tetragonal Y2MgPt4Ge3 in P-4m2
functional: r2SCAN
unit-cell volume: 185.2 Å³
number of atoms in the cell: 10
volume per atom: 18.52 Å³

tetragonal ordered Zr0.5Ti2.5Sn in I4/mmm
functional: PBEsol
unit-cell volume: 288.7 Å³
number of atoms in the cell: 16

rhombohedral LiZnIn2 in R-3m
functional: PET-MAD-S 1.6 (machine-learned potential)
unit-cell volume (hexagonal axes): 246.0 Å³
number of formula units Z: 3

tetragonal CuZn2Al in I4/mmm
functional: PBEsol
unit-cell volume (8 atoms): 108.6 Å³
volume per atom: 13.57 Å³

trigonal MgCd3S4 in P3m1
functional: SCAN+rVV10
unit-cell volume: 194.5 Å³
number of formula units Z: 1
volume per atom: 24.32 Å³

Cs2PdF6 in Fm-3m
functional: SevenNet-0+D3(BJ) (machine-learned potential)
unit-cell volume (36 atoms): 726.6 Å³

tetragonal Nb7Pb in I4/mmm
functional: MACE-MPA-0 (machine-learned potential)
unit-cell volume (Z = 2): 300.9 Å³

rhombohedral Cs2O in R-3m
functional: LDA
remark: doubtful: it relaxed to a cell whose proportions differ from the given one's by over 8%
unit-cell volume (hexagonal axes, 9 atoms): 266.5 Å³

rhombohedral CaLa2FeO6 in R-3
functional: PBEsol
unit-cell volume (hexagonal axes): 380.4 Å³
number of atoms in the cell: 30
volume per atom: 12.68 Å³

FeNbSe2 in P3m1
functional: r2SCAN+rVV10
unit-cell volume: 81.44 Å³
number of atoms in the cell: 4

orthorhombic ZrPbSi2O8 in Pmmm
functional: PBE
unit-cell volume (Z = 1): 133.8 Å³

cubic HfAu2Zn in Fm-3m
functional: r2SCAN
unit-cell volume: 278.4 Å³
number of atoms in the cell: 16

NiAs-type NiBi in P63/mmc
functional: PBEsol
unit-cell volume (Z = 2): 75.50 Å³

tetragonal Sc2RuCd in P4/mmm
functional: r2SCAN
unit-cell volume (Z = 1): 76.64 Å³

hexagonal Kr in P6_3/mmc
functional: HSE06+D3
remark: doubtful: two programs disagree under rev-vdW-DF2
unit-cell volume: 111.5 Å³
number of atoms in the cell: 2
volume per atom: 55.74 Å³

Mg2Pb2ZnSe5 in Imm2
functional: r2SCAN-L
unit-cell volume: 603.5 Å³
number of atoms in the cell: 20